DFT results

When Ba2CuO2Br in R-3m, no. 166 is calculated with r2SCAN+rVV10, the total magnetic moment is 0.00 μB per formula unit.
We ran r2SCAN+rVV10 on Cs3MgH5 in I4/mcm, no. 140 and found that its total magnetic moment is 0.00 μB per formula unit.
When TaWReSe6 in P1, no. 1 is calculated with HSE06+D3, the total spin moment is 0.00 μB/formula unit.
We ran r²SCAN on CrAu5 in Cmmm, no. 65 and found that its net moment per formula unit is 0.00 μB.
We ran r2SCAN+rVV10 on Zn5TeS4 in I-4m2 and found that its magnetic moment per formula unit is 0.00 μB.
We ran r²SCAN on Y7Rh3 in P6_3mc, no. 186 and found that its magnetic moment per formula unit is 0.31 μB.
We ran r²SCAN on BaCdOTe in P6_3mc, no. 186 and found that its magnetic moment is 0.00 μB per formula unit.
When BiSbS3 in R3m is calculated with r2SCAN+rVV10, the magnetic moment per formula unit is 0.00 μB.
When halite (NaCl) is calculated with r²SCAN, the net moment is 0.00 μB/formula unit.
When TbNiGe3 in Cmmm, no. 65 is calculated with r²SCAN (remark: 4f moments left out), the total magnetic moment is 0.00 μB per formula unit.
We ran r²SCAN on LaYAlGe in Amm2, no. 38 and found that its magnetic moment is 0.6 μB per formula unit.
We ran r2SCAN+rVV10 on CaMnHf2Se6 in C2/m, no. 12 and found that its magnetic moment is 0.00 μB/formula unit.
When LaYCr2O6 in R3, no. 146 is calculated with PBE0, the magnetic moment per formula unit is 0.00 μB.
When Ti3Co2Ag in P4/mmm, no. 123 is calculated with LDA, the total spin moment is 0.00 μB/formula unit.
When MgFe2O4 in Imma is calculated with RPBE, the magnetic moment per formula unit is 0.00 μB.
When Co3Fe in Pm-3m, no. 221 is calculated with PBE, the net moment per formula unit is 7.35 μB.